Calculated properties

r²SCAN run on N₁₂P₆SeZn₄ (I-43m), temperature: 300 K finished: lattice thermal conductivity κ_pure of isotopically pure material = 26 W/m-K, constant-volume heat capacity = 2.06 MJ/(m³ K), third- to second-order force ratio F3/F2 in percent at classical thermal displacements = 12